Computed values

Calculations on orthorhombic Ga$_{2}$Cu$_{3}$Pt$_{3}$ (Pmmm, #47) with r2SCAN yield an interband imaginary permittivity ε″ at 3 eV of 13 and an interband imaginary permittivity ε″ at 5 eV of 6.7.